First-principles data

Rb3Ac2BiS6 (C2/m), Ni atom occupying a Bi lattice site by r2SCAN+rVV10 with HSE06 band edges → ZPL for capture of a valence-band hole (initial charge state -2) 2.24 eV, reorganisation energy λ for hole capture by a centre of charge -2 0.71 eV, average phonon energy for hole capture in charge state -2 20 meV, lower-bound Huang-Rhys factor for capture of a hole by the defect with charge -2 35.3, classical barrier height Eb for nonradiative h⁺ capture at q = -2 0.82 eV, peak photon energy emitted if hole capture by the -2 charge state is radiative 1.53 eV
Ta4CoP (P4/mcc) by r2SCAN → upper limit of the phonon spectrum 367 1/cm, phonon band centre 182 1/cm, Debye temperature ΘD based on the mean phonon frequency ⟨ω⟩ 348 K, largest gap in the phonon spectrum 0 1/cm, zero-point energy 33.8 meV atom⁻¹, specific heat cv at 298 K 0.171 kJ/(kg K)
ZrVO4 (P21/c) by r2SCAN+U → electron m* (∥ c) 0.58 m_e, b-axis electron effective mass 2.3 m_e
Ti2Fe2CoAl (P3m1) by r2SCAN → bulk modulus K 207 GPa
InGa3N4 (P-43m) by r2SCAN → Frohlich constant for electrons 0.335, binding energy of the electron polaron 28 meV, polaron effective mass m*p (electron) 0.14 m_e, αh 0.968, hole-polaron binding energy Eb 83 meV, hole-polaron mass m_pol 1.5 m_e
CaP2O6 (Cc), interstitial H, in the growth that favours it most by r2SCAN with HSE06 band edges → formation energy for EF in the middle of the band gap 1.50 eV
MnFe5B3 (Cmcm) by r2SCAN → V/N 9 Å³/atom
ordered In0.5Ga0.25Al0.25Te (I-42m) by HSE06 → calculated HOMO-LUMO energy gap ΔEHL 0.029 eV
Cs5TlCl6 (C2/m) by r2SCAN+rVV10 → mh* along [10−1] 3.1 m_e, mh* along [101] 22 m_e
Sc3FeGa3Sn2 (P-62m) by r2SCAN → electric field gradient Vzz at Sc -1.17 ×10²¹ V/m², η of the EFG at Sc 0.58, Sc quadrupolar coupling magnitude 6.24 MHz, Sc NQR frequency ν_NQR (highest line) 1.29 MHz, electric field gradient Vzz at Fe 1.63 ×10²¹ V/m², η of the EFG at Fe 0.00
In2S3 (Imm2), conduction-band electrons by HSE06+SOC → thermopower S with 1e+18 carriers/cm³ at 900 K -447 uV/K, thermopower S with 1e+19 carriers/cm³ at 900 K -254 uV/K, thermopower S with 1e+20 carriers/cm³ at 900 K -98 uV/K
CdBeSe2 (Pna21), F atom occupying a Se lattice site, site 4a at 0.11 0.15 0.6 by r2SCAN with HSE06 band edges → ZPL for capture of a valence-band hole (initial charge state -1) 1.55 eV, reorganisation energy λ for hole capture by a centre of charge -1 0.50 eV, average phonon energy for hole capture in charge state -1 26 meV, lower-bound Huang-Rhys factor for capture of a hole by the defect with charge -1 19.2, classical barrier height Eb for nonradiative h⁺ capture at q = -1 0.56 eV, peak photon energy emitted if hole capture by the -1 charge state is radiative 1.05 eV
Zr2TiNi4Sb4 (I-42m), neutral Ti on the Ni site, 33-atom cell, from the pure elements by PBEsol → formation enthalpy 0.6 eV
Cmcm YSi(111) on Cm InGa3N4(010) [wurtzite (11-20)] by r2SCAN+rVV10 → closest atomic contact across the interface 1.87 Å, interface dipole barrier -0.48 eV
Sr3TiO5 (I4/mcm), holes by r2SCAN+SOC → thermopower S with 1e+18 carriers/cm³ at room temperature 769 uV/K, thermopower S with 1e+19 carriers/cm³ at room temperature 570 uV/K, thermopower S with 1e+20 carriers/cm³ at room temperature 372 uV/K, thermopower S with 1e+21 carriers/cm³ at room temperature 174 uV/K
AgAlCr4S8 (F-43m), at 300 K by r2SCAN → frequency below which phonons contribute 50% of κL 40 1/cm, frequency below which phonons contribute 90% of κL 168 1/cm
ZrGeO4 (I41/a) by HSE06 → calculated smallest direct gap 5.973 eV
ordered Sn0.25Ge0.75Se0.25Te0.75 (R3m) by HSE06 → calculated smallest direct gap 0.585 eV
Y2AlGe2 (P4/mbm) by r2SCAN → 4d-projected local density of states at the Fermi level per eV per yttrium atom 0.46, 3p-projected local density of states at the Fermi level per eV per aluminum atom 0.14, 4s-projected local density of states at the Fermi level per eV per germanium atom 0.061, 4p-projected local density of states at the Fermi level per eV per germanium atom 0.20
Ba2Mn2PO3F7 (P21/c) by r2SCAN+U → G 23.3 GPa, Young's modulus 61.7 GPa, Poisson's ratio ν 0.32, density 4.43 g/cc, bulk modulus under hydrostatic loading 55.8 GPa, universal elastic anisotropy index 0.40
C18H10N2O (P-1) by r2SCAN+rVV10 → V/N 10 Å³/atom
wurtzite GaN, Ga vacancy diffusion, q=-3 by RPA+ on HSE06's orbitals (remark: not checked against measurements) → E_mig for one 3.18 Å hop (second-shortest jump length) 2.09 eV
Ti27CuP16 (Cm) by r2SCAN → Cu–P nearest-neighbor distance 2.30 Å, Ti–P nearest-neighbor distance 2.39 Å
Sr3Fe3SbSi2O14 (P321) by r2SCAN+U → per-atom electron population of the occupied Si(3p) states 0.9, silicon 3p band centre (filled states only, valence band top at zero) -3.80 eV, per-atom electron population of the occupied O(2p) states 5.2, oxygen 2p band centre (filled states only, valence band top at zero) -2.29 eV